With DFT (r2SCAN), we obtain for tetragonal PdAu5Bi4 [I4] a number of electrons in occupied 6p states per Bi atom of 3.2 and a centre of gravity of the occupied Bi 6p states with respect to the Fermi energy of -3.40 eV.